First-principles data

At the r2SCAN meta-GGA level, AuCu3-type LuPd3 shows a unit cell volume of 66.68 Å³ and a number of atoms in the cell of 4. At the SevenNet-l3i5+D3(BJ) (machine-learned potential) level, ScAlIn2O6 (R3) shows a unit cell volume (hexagonal axes) of 343.8 Å³, a number of atoms in the cell of 30 and a volume per atom of 11.46 Å³. At the r2SCAN meta-GGA level, Lu2Se3 (lutetium(III) selenide) (Ia-3) shows a unit cell volume of 2185 Å³ and a number of atoms in the cell of 80. At the r2SCAN meta-GGA level, EuBe3O4 (P-62c) shows a unit cell volume (16 atoms) of 161.4 Å³. At the rVV10 level, HfV2S3Se3 (P3m1) shows a unit cell volume (Z = 1) of 190.4 Å³. According to SevenNet-0+D3(BJ) (machine-learned potential), BaSrF4 (Imma) has a unit cell volume of 887.8 Å³ and a number of formula units Z of 8. At the r2SCAN meta-GGA level, Li2Ba2SrCaSi2N6 (C2/c) shows a unit cell volume (112 atoms) of 1655 Å³. According to HSE06+D3, TlIn3(OH)8F4 (P-1) has a unit cell volume of 254.6 Å³ and a number of atoms in the cell of 24. According to SevenNet-0 (machine-learned potential), CaUSi4 (I-4m2) has a unit cell volume of 230.7 Å³ and a number of atoms in the cell of 12. At the PET-MAD-S 1.6 (machine-learned potential) level, Sc2Ru4GaAl (P4/mmm) shows a unit cell volume of 118.6 Å³, a number of formula units Z of 1 and a volume per atom of 14.83 Å³. According to DFT-LDA, K (potassium) (Im-3m) has a unit cell volume (2 atoms) of 123.1 Å³ and a volume per atom of 61.53 Å³. According to GGA-PBEsol, ordered K2Se2.5S0.5 (Cm) has a unit cell volume (20 atoms) of 580.5 Å³. According to PET-OMAD-S+D3(BJ) (machine-learned potential), Ba3ReH7 (P63/mmc) has a unit cell volume of 371.7 Å³ and a number of atoms in the cell of 22. According to SevenNet-l3i5 (machine-learned potential), MgZnLa4O8 (Cmmm) has a unit cell volume (28 atoms) of 390.9 Å³. At the SCAN+rVV10 level, Ba2SrPbS4 (P2/m) shows a unit cell volume of 236.5 Å³, a number of atoms in the cell of 8 and a volume per atom of 29.57 Å³. At the r2SCAN meta-GGA level, LaHf3N4 (R-3m) shows a unit cell volume (hexagonal axes, Z = 3) of 309.6 Å³.